Calculated properties

[PET-OMat-S (machine-learned potential)] InAl2PAs2 (space group I-4m2), +1.5% biaxial strain in the (001) plane, other dimensions held: energy relative to the unstrained structure = 4.794 meV per atom, mean in-plane stress (negative in compression) = 2.035 GPa
[r2SCAN] CaPO₃F (calcium monofluorophosphate) (space group P3̄m1, no. 164): calculated electronic band gap = 5.50 eV
[r2SCAN] LaAl₆ (space group P4₂/mnm, no. 136): ΔHf = -0.24 eV/atom
[r2SCAN] Na₃CrS₄ (space group I4̄3m, no. 217): ΔHf = -1.00 eV/atom